[r2SCAN] NbOF in P4/mmm, No. 123 (remark: the magnetic order is undecided): magnetic moment = 0.13 μB/atom